formula & space group & functional & remark & magnetic moment [μB/formula unit] \\
\hline
ScFe2CoC & P4/mmm & HSE & - & 6.23 \\
TmMnO3 & Pnma & r²SCAN & - & 5.59 \\
Li6TiV2F18 & C2 & r²SCAN & another spin order may be lower & 2.00 \\
Mn3Ge & Pm-3m & WC & other calculations of this phase find no net moment & 5.10 \\
LiYSn & F-43m & r²SCAN & - & 0.00 \\
TiMo & Imma & r²SCAN & - & 0.00 \\
Mn6Ge2P & P-62m & HSE & - & 19.45 \\
YFeSi2 & P21/m & r²SCAN & - & 0.00 \\
Co2FePd5 & I4/mmm & PBEsol+SOC & another spin order may be lower & 8.72 \\
Mg3Al2Si6O18 & Cccm & r²SCAN & - & 0.00 \\
K2NiCl4 & I4/mmm & r²SCAN+U+rVV10 & - & 0.00 \\
Fe2Ge2Si & P4/mmm & r²SCAN & - & 0.00 \\